DFT results

Within PET-MAD-S 1.6+D3(BJ) (machine-learned potential), tetragonal Zn2AgInTe4 (space group I-42m, tetragonal) is found to have a volume of the unit cell of 489.4 Å³ and a number of atoms in the cell of 16.
tetragonal La16CoCu15Sb32 (space group I-42m, tetragonal) was studied in r2SCAN+rVV10, where its volume of the conventional unit cell (128 atoms) equals 3169 Å³.
Within r2SCANh, BaMg2Bi2 (space group P-3m1) is found to have a cell volume of 170.8 Å³ and a number of formula units Z of 1.
rhombohedral GeSi4 (space group R3m, rhombohedral) was studied in SevenNet-l3i5 (machine-learned potential), where its unit cell volume (hexagonal axes) equals 630.9 Å³ and its number of formula units Z equals 6.
Within SevenNet-l3i5 (machine-learned potential), La2Au6Al (space group P-3m1) is found to have a volume of the unit cell (9 atoms) of 197.4 Å³ and a volume per atom of 21.94 Å³.
Within r2SCAN+rVV10, tetragonal Mn5S8 (space group P-4, tetragonal) is found to have a unit cell volume of 242.6 Å³ and a number of formula units Z of 1.
Within MACE-MPA-0 (machine-learned potential), trigonal In2PbHfO4 (space group P-3m1, trigonal) is found to have a unit cell volume of 180.5 Å³, a number of formula units Z of 1 and a volume per atom of 22.56 Å³.
trigonal MgZn5O6 (space group P-3m1, trigonal) was studied in rigid-ion Morse (force field), where its unit cell volume (Z = 1) equals 109.6 Å³.
Within r2SCAN meta-GGA, ZnIn2SeS3 (space group P1) is found to have a conventional cell volume (Z = 1) of 175.2 Å³.
Within r2SCAN meta-GGA, Er2Pd2Pb (space group P4/mbm) is found to have a unit-cell volume (10 atoms) of 216.8 Å³ and a volume per atom of 21.68 Å³.
UIrAl (space group P-62m) was studied in DFT (PBEsol), where its unit-cell volume (Z = 3) equals 163.3 Å³.
Within r2SCAN meta-GGA, Rb2CuCl4 (space group Cmce) is found to have a volume of the unit cell of 800.2 Å³ and a number of formula units Z of 4.
Within DFT-LDA, monoclinic Cu2SiSe3 (space group Cc, monoclinic) is found to have a volume of the unit cell of 488.5 Å³ and a number of atoms in the cell of 24.
hexagonal UAuSn (space group P-6m2, hexagonal) was studied in r2SCAN meta-GGA, where its volume of the unit cell equals 72.93 Å³, its number of atoms in the cell equals 3 and its volume per atom equals 24.31 Å³.
Within MACE-MPA-0 (machine-learned potential), rhombohedral InGaTe3 (space group R32, rhombohedral) is found to have a unit cell volume (hexagonal axes) of 918.8 Å³ and a number of formula units Z of 6.
Within r2SCAN+SOC, orthorhombic RbKAu2SeS (space group Amm2, orthorhombic) is found to have a unit cell volume (12 atoms) of 364.1 Å³.